Computed values

When the (001) face of tetragonal MgZrN2 in I41/amd, tetragonal (outermost layer N, subsurface MgZr) is calculated with r2SCAN, the occupied surface-state energy referenced to the valence band top is 0.33 eV and the direction-averaged surface stress (tensile positive) is 3.5 N/m.

When the (010) surface of SrV2O6 in Pnma (ending in SrV2O6 over SrV2O6) is calculated with r2SCAN, the occupied surface-state energy referenced to the valence band top is 0.39 eV and the direction-averaged surface stress (tensile positive) is 1.1 N/m.

When the (11-20) face of trigonal SrGeWO6 in P312, trigonal (outermost layer a half layer of O, subsurface a half layer of O and O) is calculated with r2SCAN, the occupied surface-state energy referenced to the valence band top is 0.75 eV and the direction-averaged surface stress (tensile positive) is -0.9 N/m.

We ran r2SCAN on the (100) face of K2NiF4-type barium orthostannate (outermost layer Ba2SnO4, subsurface Ba2SnO4) and found that its occupied surface-state energy referenced to the valence band top is 0.44 eV, its depth of empty surface states below the conduction band minimum is 0.52 eV and its direction-averaged surface stress (tensile positive) is 1.5 N/m.

When the (113) face of orthorhombic CaAl2Se2S2 in Cccm, orthorhombic (outermost layer CaAl2, subsurface S) is calculated with r2SCAN, the occupied surface-state energy referenced to the valence band top is 0.37 eV and the direction-averaged surface stress (tensile positive) is -0.1 N/m.

When the (10-1) face of monoclinic KYGeS4 in P21, monoclinic (outermost layer Y, subsurface S) is calculated with r2SCAN+rVV10, the occupied surface-state energy referenced to the valence band top is 0.36 eV and the direction-averaged surface stress (tensile positive) is -0.3 N/m.

We ran r2SCAN+rVV10 on the (010) face of orthorhombic Ba2LaAlTe5 in Cmc21, orthorhombic (outermost layer Te, subsurface Te) and found that its occupied surface-state energy referenced to the valence band top is 0.66 eV and its direction-averaged surface stress (tensile positive) is -0.2 N/m.

We ran r2SCAN+U on the (10-1) face of monoclinic FeP3O11 in C2/c, monoclinic (outermost layer O, subsurface O) and found that its occupied surface-state energy referenced to the valence band top is 0.71 eV and its direction-averaged surface stress (tensile positive) is 0.3 N/m.

When the (310) face of orthorhombic K2AuSb in Cmcm, orthorhombic (outermost layer Sb, subsurface 2 K) is calculated with r2SCAN+rVV10, the occupied surface-state energy referenced to the valence band top is 0.25 eV, the depth of empty surface states below the conduction band minimum is 0.33 eV and the direction-averaged surface stress (tensile positive) is -0.3 N/m.

When the (11-20) face of trigonal MgAl2O4 (magnesium aluminate) in P3m1, trigonal (outermost layer a half layer of AlO2, subsurface MgAlO2) is calculated with r2SCAN, the occupied surface-state energy referenced to the valence band top is 0.72 eV, the depth of empty surface states below the conduction band minimum is 1.61 eV and the direction-averaged surface stress (tensile positive) is 0.9 N/m.

We ran r2SCAN on the (01-12) face of delafossite LuAgO2 (outermost layer O, subsurface LuAg) and found that its occupied surface-state energy referenced to the valence band top is 0.18 eV and its direction-averaged surface stress (tensile positive) is 0.1 N/m.

We ran r2SCAN+rVV10 on the (010) surface of Ca2SnS4 in Pnma (ending in half a plane of Ca over S) and found that its occupied surface-state energy referenced to the valence band top is 0.25 eV and its direction-averaged surface stress (tensile positive) is 0.6 N/m.

When the (01-12) face of rhombohedral Ga3AlO6 in R-3, rhombohedral (outermost layer 2 O, subsurface 2 Ga) is calculated with r2SCAN, the occupied surface-state energy referenced to the valence band top is 1.02 eV, the depth of empty surface states below the conduction band minimum is 0.20 eV and the direction-averaged surface stress (tensile positive) is 0.6 N/m.

We ran r2SCAN on the (10-10) face of hexagonal Ba3CaRu2O9 in P63/mmc, hexagonal (outermost layer 2 Ba (out of Ba2Ru2), subsurface 2 O, 2 O, 2 Ru (out of Ba2Ru2) and 4 O) and found that its occupied surface-state energy referenced to the valence band top is 0.23 eV and its direction-averaged surface stress (tensile positive) is 0.8 N/m.

When the (001) face of orthorhombic gadolinium scandate (outermost layer 2 O, subsurface O) is calculated with r2SCAN, the occupied surface-state energy referenced to the valence band top is 0.26 eV, the depth of empty surface states below the conduction band minimum is 0.46 eV and the direction-averaged surface stress (tensile positive) is 1.7 N/m.

We ran r2SCAN on the (114) face of tetragonal GdBi2O4Cl in P4/mmm, tetragonal (outermost layer BiO2, subsurface GdCl) and found that its occupied surface-state energy referenced to the valence band top is 0.40 eV and its direction-averaged surface stress (tensile positive) is -0.6 N/m.